DFT results

Calculations on PbMg$_{2}$Se$_{2}$Te (P3m1) with PET-OMAD-S (machine-learned potential) yield a cell volume of 147.3 Å³ and a number of atoms in the cell of 6.